Calculated properties

According to hybrid DFT (HSE06), K2VBr6 (space group Fm-3m) (FM) has a magnetic moment per atom of 0.11 Bohr magnetons per atom.
At the r2SCAN+rVV10 level, AcAlI (space group P-3m1) shows a magnetic moment per atom of 0.08 Bohr magnetons per atom.
At the v2-sregTM level, a (11-20)-oriented film of TiAuAl (≈11 Å thick, Al → Ga substitution at the outermost Al sites) shows a magnetic moment per atom of 0.15 Bohr magnetons per atom.
At the DFT (r2SCAN) level, orthorhombic perovskite SrRhO3 shows a magnetic moment per atom of 0.20 Bohr magnetons per atom.
At the r2SCAN+U level, Al2VO4 (space group P-4m2) shows a magnetic moment per atom of 0.00 Bohr magnetons per atom.
At the DFT (r2SCAN) level, U2CuAuSn2 (space group P-3m1) (2/2 superlattice) shows a magnetic moment per atom of 1.05 Bohr magnetons per atom.
At the r2SCAN+U level, Cu2B2O5 (space group P-1) shows a magnetic moment per atom of 0.00 Bohr magnetons per atom.
According to optB86b-vdW, Pr2NBr2F (space group Ibam) (remark: 4f moments left out) has a magnetic moment per atom of 0.00 Bohr magnetons per atom.